InBSb2 (No. 25) | HSE06 | cell volume V: 91.00 Å³ | number of atoms in the cell: 4
orthorhombic B19 TiNi | PET-OMAD-S (machine-learned potential) (remark: doubtful: it relaxed to a cell whose proportions differ from the given one's by over 8%) | volume of the unit cell (Z = 2): 51.89 Å³
Mg4AgAu3 (No. 229) | EAM (force field) | unit cell volume (16 atoms): 307.4 Å³ | volume per atom: 19.21 Å³
Ga5P4Sb (No. 8) | HSE06 | cell volume V: 437.7 Å³ | number of formula units Z: 2
K4P3I3 (No. 8) | PET-OMAD-S (machine-learned potential) | unit cell volume: 883.9 Å³ | number of atoms in the cell: 20
V5Ru6Pd (No. 71) | r2SCAN | unit cell volume (Z = 2): 325.4 Å³ | volume per atom: 13.56 Å³
TaCoGe (No. 62) | PBE | unit-cell volume (12 atoms): 169.3 Å³ | volume per atom: 14.11 Å³
SiTeO5 (No. 70) | r²SCAN+rVV10 | cell volume V (Z = 16): 1910 Å³
Mo2WMn6Si3 (No. 12) | HSE06 | unit-cell volume (Z = 2): 281.8 Å³ | volume per atom: 11.74 Å³
TaMoB2 (No. 5) | r²SCAN+SOC | unit-cell volume: 85.96 Å³ | number of atoms in the cell: 8
Ti2Ta2Co4Al5Ni3 (No. 8) | MACE-MPA-0 (machine-learned potential) | cell volume V: 430.2 Å³ | number of formula units Z: 2
Ba2TiNbO6 (P4/mmm) | PBEsol | cell volume (Z = 1): 130.9 Å³
KOsOCl4 (No. 12) | r²SCAN+D3(BJ) | unit-cell volume: 309.5 Å³ | number of atoms in the cell: 14 | volume per atom: 22.11 Å³
Bi15AuO8F32 (No. 1) | r²SCAN+rVV10 | volume of the conventional unit cell: 772.8 Å³ | number of formula units Z: 1 | volume per atom: 13.80 Å³
ordered Si0.5Ge2.5P4 (No. 6) | SevenNet-0 (machine-learned potential) | cell volume: 324.6 Å³ | number of atoms in the cell: 14
MnPtZn (No. 62) | r2SCAN | cell volume V (Z = 4): 173.4 Å³ | volume per atom: 14.45 Å³